DFT results

compound	symmetry	method	remark	result
AlInS$_{4}$Si	I222	r2SCAN	-	volume of the unit cell 360.9 Å³; number of atoms in the cell 14
Sb$_{4}$Se$_{7}$Sn	P-3m1	HSE06+D3	-	conventional cell volume (Z = 1) 306.4 Å³
Br$_{6}$MoV	R-3	r2SCAN	-	volume of the unit cell (hexagonal axes) 633.0 Å³; number of formula units Z 3
Ba$_{2}$O$_{9}$V$_{3}$	P2$_{1}$	r2SCAN	-	unit cell volume 417.5 Å³; number of atoms in the cell 28; volume per atom 14.91 Å³
AsGaHI	P3m1	r²SCAN+rVV10	-	unit-cell volume 98.32 Å³; number of formula units Z 1; volume per atom 24.58 Å³
Lu$_{2}$Se$_{3}$	R-3c	PBEsol	-	unit cell volume (hexagonal axes) 789.5 Å³; number of atoms in the cell 30; volume per atom 26.32 Å³
V2CrRh5	Amm2	PBEsol	not the ground state	unit cell volume (16 atoms) 209.4 Å³
WZrTa2Ge2	I4mm	PET-MAD-S 1.6 (machine-learned potential)	-	unit-cell volume (Z = 2) 208.6 Å³
AlGa$_{5}$P$_{4}$Sb$_{2}$	Pmm2	r2SCAN	-	volume of the unit cell (Z = 1) 274.8 Å³
GeAl2ZrO6	P-3m1	r2SCAN	-	unit cell volume 113.6 Å³; number of formula units Z 1; volume per atom 11.36 Å³
Hg$_{2}$SSe$_{2}$Zn	P3m1	MS-PBEl	-	unit cell volume 127.8 Å³; number of atoms in the cell 6
GdMg$_{4}$Zn$_{8}$	C2/m	PBE+U	-	volume of the unit cell (26 atoms) 472.9 Å³